Pd2CuAgAu4 (space group P4/mmm, tetragonal) by r2SCAN meta-GGA → volume per atom 16.1 Å^3/atom
Ba4TiRe2O12 (space group R-3m, rhombohedral) by r²SCAN+U → volume per atom 13.7 Å^3/atom
FrAlS2 (space group C2/c, monoclinic) by r²SCAN+rVV10 → volume per atom 31.2 Å^3/atom
BaPb3Te4 (space group Cmmm) by r²SCAN+rVV10 → volume per atom 36.5 Å^3/atom